We ran r2SCAN meta-GGA on pyrochlore Gd2Ru2O7 and found that its elastic stiffness constant C11 is 327 GPa, its elastic stiffness constant C12 is 145 GPa and its elastic stiffness constant C44 is 92.8 GPa.
When CrNb2S6 (space group C2/m) is calculated with r²SCAN+rVV10, the elastic stiffness constant C46 is 24.6 GPa.
When Al1 Au2 La1 Si1 (space group P4/nmm, No. 129) is calculated with r2SCAN meta-GGA, the elastic stiffness constant C11 is 186 GPa, the elastic stiffness constant C12 is 55.6 GPa, the elastic stiffness constant C13 is 92.8 GPa, the elastic stiffness constant C33 is 151 GPa, the elastic stiffness constant C44 is 66.3 GPa and the elastic stiffness constant C66 is 45.5 GPa.
When La3 N3 Zn1 (space group P4/mmm, No. 123) is calculated with r2SCAN meta-GGA, the elastic stiffness constant C11 is 192 GPa, the elastic stiffness constant C12 is 82.7 GPa, the elastic stiffness constant C13 is 71.7 GPa, the elastic stiffness constant C33 is 184 GPa, the elastic stiffness constant C44 is 62.8 GPa and the elastic stiffness constant C66 is 75.0 GPa.
When In4 Ni4 Sr3 (space group I-43m, No. 217) is calculated with r2SCAN meta-GGA, the elastic stiffness constant C11 is 96.8 GPa, the elastic stiffness constant C12 is 49.9 GPa and the elastic stiffness constant C44 is 34.7 GPa.
When BaNb2F12 (space group P1) is calculated with r2SCAN meta-GGA, the elastic stiffness constant C44 is 13.6 GPa, the elastic stiffness constant C55 is 8.0 GPa, the elastic stiffness constant C66 is 4.4 GPa, the elastic stiffness constant C14 is -1.4 GPa, the elastic stiffness constant C15 is 4.3 GPa and the elastic stiffness constant C16 is 0.0 GPa.
We ran r²SCAN+rVV10 on C19H12CoN4O4 (space group Cc, No. 9) and found that its elastic stiffness constant C11 is 105 GPa, its elastic stiffness constant C12 is 12.0 GPa, its elastic stiffness constant C13 is 0.3 GPa, its elastic stiffness constant C22 is 50.9 GPa, its elastic stiffness constant C23 is 11.4 GPa and its elastic stiffness constant C33 is 19.5 GPa.
When Au1 Ge1 Sc2 (space group P2_1/m, No. 11) is calculated with r2SCAN meta-GGA, the elastic stiffness constant C11 is 175 GPa, the elastic stiffness constant C12 is 67.7 GPa, the elastic stiffness constant C13 is 76.0 GPa, the elastic stiffness constant C22 is 174 GPa, the elastic stiffness constant C23 is 82.1 GPa and the elastic stiffness constant C33 is 121 GPa.
When Ba2Au3P (space group Pmm2) is calculated with r2SCAN meta-GGA, the elastic stiffness constant C44 is 22.9 GPa, the elastic stiffness constant C55 is 18.1 GPa and the elastic stiffness constant C66 is 23.1 GPa.
When FePtAl2 (space group P4/mmm) is calculated with r2SCAN meta-GGA, the elastic stiffness constant C11 is 282 GPa, the elastic stiffness constant C12 is 98.9 GPa, the elastic stiffness constant C13 is 142 GPa, the elastic stiffness constant C33 is 230 GPa, the elastic stiffness constant C44 is 98.0 GPa and the elastic stiffness constant C66 is 82.8 GPa.
We ran r2SCAN meta-GGA on Ag1 Ga1 Mg1 Sc1 (space group F-43m, No. 216) and found that its elastic stiffness constant C11 is 104 GPa, its elastic stiffness constant C12 is 66.1 GPa and its elastic stiffness constant C44 is 58.4 GPa.
We ran r2SCAN meta-GGA on B2 Be1 Ca1 O5 (space group P2_1/c, No. 14) and found that its elastic stiffness constant C46 is 1.2 GPa.
We ran r²SCAN+U+rVV10 on Br2 Cr1 (space group C2/m, No. 12) and found that its elastic stiffness constant C46 is 3.4 GPa.
We ran r²SCAN+U on Mn2Ti3W(PO4)6 (space group R3) and found that its elastic stiffness constant C15 is 4.0 GPa.
When Fe4 In1 Nb1 (space group F-43m, No. 216) is calculated with r2SCAN meta-GGA, the elastic stiffness constant C11 is 245 GPa, the elastic stiffness constant C12 is 109 GPa and the elastic stiffness constant C44 is 101 GPa.
When Bi1 O6 Pd1 Sr2 (space group P2_1/c, No. 14) is calculated with r2SCAN meta-GGA, the elastic stiffness constant C44 is 62.9 GPa, the elastic stiffness constant C55 is 53.0 GPa, the elastic stiffness constant C66 is 73.8 GPa, the elastic stiffness constant C15 is -2.0 GPa, the elastic stiffness constant C25 is -0.8 GPa and the elastic stiffness constant C35 is 2.2 GPa.